Simulation summary

compound & symmetry & method & result \\
\hline
orthorhombic LaAg2Sb2 & Cmcm & r2SCAN+rVV10 & unscreened plasma energy of free electrons 4.18 eV; least unscreened plasma energy over polarisations 2.15 eV; lowest plasmon 12.47 eV; sunlight absorbed by an opaque piece 46 %; daylight through a 10 nm film 28 %; width of hyperbolic range 0.15 eV \\
tetragonal MgHfIr2 & P4/mmm & DFT-r2SCAN & unscreened plasma energy of free electrons 3.13 eV; least unscreened plasma energy over polarisations 0.90 eV; lowest plasmon 16.85 eV; plasmonic quality −ε1/ε2 at 633 nm 0.23; sunlight absorbed by an opaque piece 42 %; daylight through a 10 nm film 24 % \\
ZrAuGa & P-6m2 & DFT-r2SCAN & unscreened plasma energy of free electrons 2.25 eV; least unscreened plasma energy over polarisations 1.94 eV; lowest plasmon 13.94 eV; sunlight absorbed by an opaque piece 48 %; daylight through a 10 nm film 16 %; width of hyperbolic range 0.00 eV \\
cubic Hf3Cu & Pm-3n & DFT-r2SCAN & unscreened plasma energy of free electrons 4.14 eV; lowest plasmon 15.96 eV; plasmonic quality −ε1/ε2 at 633 nm 0.34; sunlight absorbed by an opaque piece 36 %; daylight through a 10 nm film 19 %; mean interband ε2 from 800 to 2500 nm 41 \\
Hf5Ru4Ag & P4/mmm & DFT-r2SCAN & unscreened plasma energy of free electrons 3.71 eV; least unscreened plasma energy over polarisations 2.54 eV; lowest plasmon 12.75 eV; sunlight absorbed by an opaque piece 46 %; daylight through a 10 nm film 25 %; width of hyperbolic range 0.00 eV \\
Sr2Pd3CuAs4 & P-4m2 & DFT-r2SCAN & unscreened plasma energy of free electrons 4.09 eV; least unscreened plasma energy over polarisations 3.13 eV; lowest plasmon 13.78 eV; plasmonic quality −ε1/ε2 at 633 nm 0.82; sunlight absorbed by an opaque piece 40 %; daylight through a 10 nm film 56 % \\
TiNiIrZn & I-4m2 & DFT-r2SCAN & unscreened plasma energy of free electrons 4.65 eV; least unscreened plasma energy over polarisations 2.24 eV; lowest plasmon 14.45 eV; sunlight absorbed by an opaque piece 42 %; daylight through a 10 nm film 17 %; width of hyperbolic range 0.00 eV \\
monoclinic PdAu2Sn6 & C2/m & DFT-r2SCAN & unscreened plasma energy of free electrons 4.16 eV; least unscreened plasma energy over polarisations 4.01 eV; lowest plasmon 12.36 eV; plasmonic quality −ε1/ε2 at 633 nm 0.28; sunlight absorbed by an opaque piece 31 %; daylight through a 10 nm film 14 % \\
tetragonal Sc2MgRh5Si2 & P4/mbm & DFT-r2SCAN & unscreened plasma energy of free electrons 3.28 eV; least unscreened plasma energy over polarisations 1.58 eV; lowest plasmon 18.70 eV; plasmonic quality −ε1/ε2 at 633 nm 0.14; sunlight absorbed by an opaque piece 43 %; daylight through a 10 nm film 32 % \\
AuSb3S & P21/m & r2SCAN+rVV10 & unscreened plasma energy of free electrons 2.36 eV; least unscreened plasma energy over polarisations 1.34 eV; lowest plasmon 16.62 eV; plasmonic quality −ε1/ε2 at 633 nm 0.29; sunlight absorbed by an opaque piece 32 %; daylight through a 10 nm film 14 % \\
rhombohedral ordered Ba0.5Ca0.5MgAu2 & R-3m & DFT-r2SCAN & unscreened plasma energy of free electrons 4.91 eV; least unscreened plasma energy over polarisations 2.93 eV; lowest plasmon 7.79 eV; plasmonic quality −ε1/ε2 at 633 nm 0.73; sunlight absorbed by an opaque piece 34 %; daylight through a 10 nm film 39 % \\
hexagonal Zr6SiAs2 & P-62m & DFT-r2SCAN & unscreened plasma energy of free electrons 1.93 eV; lowest plasmon 17.92 eV; plasmonic quality −ε1/ε2 at 633 nm 0.21; sunlight absorbed by an opaque piece 43 %; daylight through a 10 nm film 25 %; width of hyperbolic range 0.00 eV \\